{"formula": "NaAu (sodium auride)", "sg": "No. 225", "xc": "GGA-PBEsol", "volume of the conventional unit cell [Å³]": 203.5, "number of formula units Z": 4}
{"formula": "Co₂HfZr₂S₈", "sg": "No. 12", "xc": "PET-OMat-S (machine-learned potential)", "volume of the conventional unit cell (Z = 2) [Å³]": 487.5}
{"formula": "CsClF₆", "sg": "No. 148", "xc": "DFT-LDA", "volume of the conventional unit cell (hexagonal axes) [Å³]": 356.4, "number of formula units Z": 3, "volume per atom [Å³]": 14.85}
{"formula": "Sc₆ReAs₂", "sg": "No. 189", "xc": "r2SCAN meta-GGA", "volume of the conventional unit cell [Å³]": 183.9, "number of formula units Z": 1, "volume per atom [Å³]": 20.43}
{"formula": "NbO₂ (niobium dioxide)", "sg": "No. 61", "xc": "GGA-PBEsol", "volume of the conventional unit cell [Å³]": 254.5, "number of atoms in the cell": 24}
{"formula": "NiAg₄", "sg": "No. 87", "xc": "WC", "volume of the conventional unit cell (10 atoms) [Å³]": 155.8, "volume per atom [Å³]": 15.58}
{"formula": "Rb₂CO₃ (rubidium carbonate)", "sg": "No. 14", "xc": "GGA-PBEsol", "volume of the conventional unit cell (24 atoms) [Å³]": 432.0}
{"formula": "Ca2LiGe", "sg": "F-43m", "xc": "GGA-PBE", "volume of the conventional unit cell (Z = 4) [Å³]": 390.5}
{"formula": "L10 FeNi", "sg": "No. 123", "xc": "r2SCAN meta-GGA", "volume of the conventional unit cell [Å³]": 22.28, "number of formula units Z": 1}
{"formula": "LiSb3O4Cl2", "sg": "Amm2", "xc": "HSE06 hybrid DFT", "volume of the conventional unit cell (20 atoms) [Å³]": 330.5}
{"formula": "ReSTe", "sg": "No. 216", "xc": "PET-OMAD-S+D3(BJ) (machine-learned potential)", "volume of the conventional unit cell [Å³]": 965.8, "number of atoms in the cell": 48}
{"formula": "Li₂Ag₃", "sg": "No. 139", "xc": "GGA-PBEsol", "volume of the conventional unit cell [Å³]": 153.9, "number of atoms in the cell": 10}
{"formula": "ScRhNiLi", "sg": "No. 216", "xc": "PET-OMat-S (machine-learned potential)", "volume of the conventional unit cell (16 atoms) [Å³]": 228.1}
{"formula": "Mn₃RuSn₈", "sg": "No. 89", "xc": "MACE-MPA-0 (machine-learned potential)", "volume of the conventional unit cell (Z = 1) [Å³]": 244.1}
{"formula": "HfIrSn", "sg": "No. 189", "xc": "r2SCAN meta-GGA", "volume of the conventional unit cell (Z = 3) [Å³]": 170.4}
{"formula": "Ca₂N (dicalcium nitride)", "sg": "No. 166", "xc": "DFT-LDA", "volume of the conventional unit cell (hexagonal axes, 9 atoms) [Å³]": 197.3}